{"formula": "GaPt7Ca2P3", "sg": "I-4m2", "xc": "r²SCAN", "unit-cell volume (Z = 2) [Å³]": 435.5, "volume per atom [Å³]": 16.75}
{"formula": "Y4C", "sg": "P-3m1", "xc": "r²SCAN", "unit cell volume [Å³]": 138.8, "number of formula units Z": 1}
{"formula": "Pb2S", "sg": "P-3m1", "xc": "r²SCAN+rVV10", "volume of the unit cell (Z = 1) [Å³]": 81.06}
{"formula": "silver subfluoride (Ag2F)", "sg": "P-3m1", "xc": "PET-MAD-S 1.6 (machine-learned potential)", "unit cell volume [Å³]": 44.51, "number of formula units Z": 1}
{"formula": "CV2", "sg": "Pbcn", "xc": "r²SCAN", "cell volume (Z = 4) [Å³]": 129.5}
{"formula": "NiRhMo2", "sg": "Pmmn", "xc": "GGA-PBEsol", "unit cell volume (8 atoms) [Å³]": 108.0}
{"formula": "HfAg3Te4", "sg": "P-43m", "xc": "r²SCAN+rVV10", "unit-cell volume (Z = 1) [Å³]": 252.8}
{"formula": "Ca4P2ClI", "sg": "R-3m", "xc": "PET-OMat-S+D3(BJ) (machine-learned potential)", "cell volume (hexagonal axes) [Å³]": 635.4, "number of atoms in the cell": 24}
{"formula": "CoIr3Ru2", "sg": "Amm2", "xc": "GGA-PBEsol", "volume of the unit cell [Å³]": 159.2, "number of formula units Z": 2}
{"formula": "tetragonal TiSrO3", "xc": "DFT-LDA", "cell volume V (20 atoms) [Å³]": 230.1}
{"formula": "NbSeS", "sg": "P-6m2", "xc": "optB86b-vdW", "conventional cell volume (Z = 2) [Å³]": 120.7}
{"formula": "Ta8TiTm7C16", "sg": "P-1", "xc": "r²SCAN", "unit-cell volume [Å³]": 399.0, "number of atoms in the cell": 32}
{"formula": "Ni3PtFe", "sg": "Imm2", "xc": "r²SCAN", "cell volume [Å³]": 119.0, "number of atoms in the cell": 10}
{"formula": "Pd2NiTc3", "sg": "Pmmn", "xc": "r²SCAN", "cell volume [Å³]": 329.8, "number of formula units Z": 4}
{"formula": "ScNdAs", "sg": "I4/mmm", "xc": "SevenNet-l3i5 (machine-learned potential)", "unit cell volume [Å³]": 286.0, "number of atoms in the cell": 12}
{"formula": "Tl2CdTe4", "sg": "I-4", "xc": "r²SCAN+rVV10", "unit-cell volume (14 atoms) [Å³]": 503.3, "volume per atom [Å³]": 35.95}
{"formula": "V4BeN5", "sg": "R3m", "xc": "r²SCAN", "conventional cell volume (hexagonal axes, 30 atoms) [Å³]": 249.6}
{"formula": "CoRh2Cr", "sg": "I4/mmm", "xc": "r²SCAN", "unit cell volume (Z = 2) [Å³]": 105.9}
{"formula": "SiO2", "sg": "Fddd", "xc": "r²SCAN", "conventional cell volume [Å³]": 2214, "number of formula units Z": 64}
{"formula": "La2CdAl7", "sg": "P4mm", "xc": "HISS", "cell volume (Z = 1) [Å³]": 215.5}
{"formula": "Mo8RuZr7O32", "sg": "I-42m", "xc": "r²SCAN+U", "unit cell volume (96 atoms) [Å³]": 1000}
{"formula": "HfTi2Ir2PdZnIn2", "sg": "Amm2", "xc": "PET-MAD-S 1.6 (machine-learned potential)", "conventional cell volume [Å³]": 306.6, "number of formula units Z": 2}
{"formula": "PdNiCo4Y6", "sg": "I4/mmm", "xc": "SevenNet-0 (machine-learned potential)", "unit-cell volume (Z = 2) [Å³]": 464.8}
{"formula": "CoPtFe3Mn", "sg": "Pmm2", "xc": "DFT-LDA", "remark": "doubtful", "unit cell volume (Z = 1) [Å³]": 65.26}
{"formula": "Sc3InN4", "sg": "P63/mmc", "xc": "r²SCAN", "unit cell volume [Å³]": 187.5, "number of formula units Z": 2}
{"formula": "Sn2PdAu", "sg": "P-31m", "xc": "MACE-MPA-0 (machine-learned potential)", "cell volume V [Å³]": 266.6, "number of atoms in the cell": 12, "volume per atom [Å³]": 22.22}
{"formula": "As2Se3", "sg": "P-3m1", "xc": "HSE06+D3", "cell volume V [Å³]": 116.2, "number of atoms in the cell": 5}
{"formula": "InGa3Sb4", "sg": "R3m", "xc": "PET-MAD-S 1.6 (machine-learned potential)", "unit cell volume (hexagonal axes) [Å³]": 730.3, "number of atoms in the cell": 24}
{"formula": "AlGaO3", "sg": "R-3", "xc": "GGA-PBEsol", "cell volume V (hexagonal axes, Z = 12) [Å³]": 549.4}
{"formula": "MgK4O3", "sg": "Cc", "xc": "r²SCAN+rVV10", "conventional cell volume [Å³]": 669.8, "number of atoms in the cell": 32, "volume per atom [Å³]": 20.93}
{"formula": "ZrPdF6", "sg": "P-31c", "xc": "r²SCAN", "volume of the conventional unit cell (Z = 2) [Å³]": 232.6}
{"formula": "rhombohedral MoS2", "xc": "PET-OMat-S+D3(BJ) (machine-learned potential)", "unit cell volume (hexagonal axes, Z = 3) [Å³]": 157.1}